Simulation summary

crystal & theory & remark & calculated gap without tail states [eV] \\
\hline
amorphous GeSbTeSe (atomic ratio Ge:Sb:Te:Se = 19:5:66.9:9.1) & HSE06 & a learned potential made the glass & 1.302 \\
amorphous SiSeS (atomic ratio Si:Se:S = 20:52:28) & HSE06 & a learned potential made the glass & 2.831 \\